Calculated properties

formula	space group	method	result
huntite-type gadolinium ferroborate	-	B3LYP	spin moment at the Gd site 6.90 μ_B; spin moment at the Fe site 4.03 μ_B
Ba3Gd2P4S16	Pbcn	BLYP	spin moment at the Gd site 6.89 μ_B